[rev-vdW-DF2] W4SeTe7 (space group Pm, no. 6): unit-cell volume = 298.6 Å³, number of atoms in the cell = 12
[PET-OMat-S (machine-learned potential)] Pt2Ga2Sn (space group P-3m1, no. 164): unit cell volume (Z = 1) = 94.23 Å³, volume per atom = 18.85 Å³
[PET-OMat-S+D3(BJ) (machine-learned potential)] β-GaSe (space group P63/mmc, no. 194): volume of the conventional unit cell = 196.6 Å³, number of formula units Z = 4
[r2SCAN+rVV10] SrV2O6 (space group Pmn21, no. 31): unit cell volume (18 atoms) = 288.2 Å³